r2SCAN run on RbGeON (Pca21) finished: zz component of the Rb electric-field-gradient tensor in its principal axis system = -3.16 ×10²¹ V/m², η_Q(Rb) = 0.96, magnitude of the Rb quadrupole coupling constant = 10.2 MHz, highest nuclear quadrupole resonance frequency of rubidium = 5.83 MHz, zz component of the Ge electric-field-gradient tensor in its principal axis system = -6.41 ×10²¹ V/m², η_Q(Ge) = 0.39